{"compound": "NdPdBi(100)/BAsO4(100)", "method": "r2SCAN+rVV10 with HSE06 band edges", "remark": "4f levels left out", "VBM of NdPdBi relative to BAsO4 [eV]": 5.91, "CBM of NdPdBi relative to BAsO4 [eV]": -0.618}
{"compound": "BP(110)/SiC(100) (F-43m), lattice match 2", "method": "r2SCAN+rVV10 with HSE06 band edges", "VBM of BP relative to SiC [eV]": 1.61, "CBM of BP relative to SiC [eV]": 1.34}
{"compound": "KF(100)/KLaO2(10-14)", "method": "r2SCAN+rVV10 with HSE06 band edges", "VBM of KF relative to KLaO2 [eV]": -3.40, "CBM of KF relative to KLaO2 [eV]": -0.128}
{"compound": "InNbO4(010)/CrSBr(001)", "method": "r2SCAN+rVV10 with HSE06 band edges", "VBM of InNbO4 relative to CrSBr [eV]": -0.50, "CBM of InNbO4 relative to CrSBr [eV]": 2.63}
{"compound": "Cmcm SnSe(010) on Pm-3m BaSnO3(100)", "method": "r2SCAN+rVV10 with HSE06 band edges", "VBM of SnSe relative to BaSnO3 [eV]": 2.37, "CBM of SnSe relative to BaSnO3 [eV]": 0.278}
{"compound": "rhombohedral BaTiO3(11-20)/ZnSnP2(110)", "method": "r2SCAN+rVV10 with HSE06 band edges", "VBM of BaTiO3 relative to ZnSnP2 [eV]": -3.39, "CBM of BaTiO3 relative to ZnSnP2 [eV]": -1.44}
{"compound": "Ga2AsP(001) [zincblende (100)]/ZnSe(100), lattice match 2", "method": "r2SCAN+rVV10 with HSE06 band edges", "remark": "not checked against measurements", "VBM of Ga2AsP relative to ZnSe [eV]": 0.39, "CBM of Ga2AsP relative to ZnSe [eV]": -0.19}
{"compound": "InN(10-10)/LiCl(100)", "method": "r2SCAN+rVV10 with HSE06 band edges", "VBM of InN relative to LiCl [eV]": 1.79, "CBM of InN relative to LiCl [eV]": -5.42}
{"compound": "ScVO4(100)/TiO2(110) (P4_2/mnm)", "method": "r2SCAN+rVV10 with HSE06 band edges", "VBM of ScVO4 relative to TiO2 [eV]": -0.865, "CBM of ScVO4 relative to TiO2 [eV]": -0.100}
{"compound": "KMgF3(100)/ScF3(100)", "method": "r2SCAN+rVV10 with HSE06 band edges", "VBM of KMgF3 relative to ScF3 [eV]": 3.13, "CBM of KMgF3 relative to ScF3 [eV]": 4.14}
{"compound": "BAs(110)/Pr2O2Se(01-11)", "method": "r2SCAN+rVV10 with HSE06 band edges", "remark": "4f levels left out", "VBM of BAs relative to Pr2O2Se [eV]": 0.56, "CBM of BAs relative to Pr2O2Se [eV]": -0.68}
{"compound": "P21/c La2SiO5(100) on R-3m BaTiF6(10-10)", "method": "r2SCAN+rVV10 with HSE06 band edges", "VBM of La2SiO5 relative to BaTiF6 [eV]": 3.52, "CBM of La2SiO5 relative to BaTiF6 [eV]": 3.13}
{"compound": "InI(111)/HfSiO4(101)", "method": "r2SCAN+rVV10 with HSE06 band edges", "VBM of InI relative to HfSiO4 [eV]": 3.28, "CBM of InI relative to HfSiO4 [eV]": -2.59}
{"compound": "YOF(01-12)/LiI(110), lattice match 3", "method": "r2SCAN+rVV10 with HSE06 band edges", "VBM of YOF relative to LiI [eV]": -2.33, "CBM of YOF relative to LiI [eV]": -0.630}
{"compound": "Zr3GeO8(001)/GaGeTe(0001)", "method": "r2SCAN+rVV10 with HSE06 band edges", "VBM of Zr3GeO8 relative to GaGeTe [eV]": -4.10, "CBM of Zr3GeO8 relative to GaGeTe [eV]": 0.812}
{"compound": "RuSi(100)/hexagonal GaN(10-10)", "method": "r2SCAN+rVV10 with HSE06 band edges", "VBM of RuSi relative to GaN [eV]": 1.48, "CBM of RuSi relative to GaN [eV]": -1.03}
{"compound": "MnTiO3(01-12)/FeP2(001)", "method": "r2SCAN+rVV10 with HSE06 band edges", "VBM of MnTiO3 relative to FeP2 [eV]": -1.29, "CBM of MnTiO3 relative to FeP2 [eV]": 0.45}
{"compound": "cubic GeTe(100)/ZnF2(100)", "method": "r2SCAN+rVV10 with HSE06 band edges", "VBM of GeTe relative to ZnF2 [eV]": 5.79, "CBM of GeTe relative to ZnF2 [eV]": -0.08}
{"compound": "cubic La2O3(110)/cubic SrZrO3(110)", "method": "r2SCAN+rVV10 with HSE06 band edges", "VBM of La2O3 relative to SrZrO3 [eV]": 0.355, "CBM of La2O3 relative to SrZrO3 [eV]": 0.416}
{"compound": "BaSe(100)/WSe2(0001)", "method": "r2SCAN+rVV10 with HSE06 band edges", "VBM of BaSe relative to WSe2 [eV]": -0.00895, "CBM of BaSe relative to WSe2 [eV]": 1.24}
{"compound": "Si(111)/CdF2(111)", "measured": "the interface of Si with CdF2: conduction band offset 0.6 eV (Si's edge is the higher, film, across a thin CaF2 layer on Si(111), XPS)", "method": "r2SCAN+rVV10 with HSE06 band edges", "VBM of Si relative to CdF2 [eV]": 4.63, "CBM of Si relative to CdF2 [eV]": 0.520}
{"compound": "HfSiO4(101)/Ag2ZnSnS4(103)", "method": "r2SCAN+rVV10 with HSE06 band edges", "VBM of HfSiO4 relative to Ag2ZnSnS4 [eV]": -1.90, "CBM of HfSiO4 relative to Ag2ZnSnS4 [eV]": 4.06}
{"compound": "monoclinic Al2O3(100)/cubic CdSe(110)", "method": "r2SCAN+rVV10 with HSE06 band edges", "VBM of Al2O3 relative to CdSe [eV]": -1.80, "CBM of Al2O3 relative to CdSe [eV]": 3.44}
{"compound": "Sc4C3(100)/CaMoO4(001)", "method": "r2SCAN+rVV10 with HSE06 band edges", "VBM of Sc4C3 relative to CaMoO4 [eV]": 4.61, "CBM of Sc4C3 relative to CaMoO4 [eV]": 0.759}
{"compound": "NaCl(110)/SiGe(110)", "method": "r2SCAN+rVV10 with HSE06 band edges", "VBM of NaCl relative to SiGe [eV]": -4.58, "CBM of NaCl relative to SiGe [eV]": 1.09}
{"compound": "BaF2(110)/RbH(100)", "method": "r2SCAN+rVV10 with HSE06 band edges", "VBM of BaF2 relative to RbH [eV]": -4.43, "CBM of BaF2 relative to RbH [eV]": 0.500}
{"compound": "BeTe(100)/InGaP2(001) [zincblende (100)], lattice match 4", "method": "r2SCAN+rVV10 with HSE06 band edges", "remark": "not checked against measurements", "VBM of BeTe relative to InGaP2 [eV]": 0.45, "CBM of BeTe relative to InGaP2 [eV]": 1.05}
{"compound": "Ta3N5(110)/B6O(01-12)", "method": "r2SCAN+rVV10 with HSE06 band edges", "VBM of Ta3N5 relative to B6O [eV]": -0.43, "CBM of Ta3N5 relative to B6O [eV]": -1.00}
{"compound": "CsO(011)/SiC(110) (F-43m)", "method": "r2SCAN+rVV10 with HSE06 band edges", "VBM of CsO relative to SiC [eV]": 1.12, "CBM of CsO relative to SiC [eV]": 2.13}
{"compound": "P-3m1 SrMg2As2(0001) on P-3m1 CaMg2As2(0001), fit 2", "method": "r2SCAN+rVV10 with HSE06 band edges", "VBM of SrMg2As2 relative to CaMg2As2 [eV]": -0.0752, "CBM of SrMg2As2 relative to CaMg2As2 [eV]": -0.0596}
{"compound": "TiO2(100) (P4_2/mnm)/Gd2O3(110)", "method": "r2SCAN+rVV10 with HSE06 band edges", "remark": "4f levels left out", "VBM of TiO2 relative to Gd2O3 [eV]": 0.11, "CBM of TiO2 relative to Gd2O3 [eV]": -1.90}
{"compound": "Fd-3m Si(110) on P-4m2 Ga2AsP(112) [zincblende (110)], fit 2", "method": "hybrid DFT (HSE06)", "remark": "not checked against measurements", "VBM of Si relative to Ga2AsP [eV]": 0.00, "CBM of Si relative to Ga2AsP [eV]": -0.64}